| Crystal | Symmetry | Method | Calculated band-gap energy [eV] | experimental value |
|---|---|---|---|---|
| Mg8SiGe3 | #221 | r2SCAN | 0.4 | - |
| BaSiF6 | #166 | DD-r2SCANH with spin-orbit coupling | 14.0 | - |
| h-BN | P63/mmc | rev-vdW-DF2 | 3.5 | band gap 6.4 eV (hexagonal, approximate) |
| SrAg2Sn2 | #139 | r2SCAN | 0.0 | - |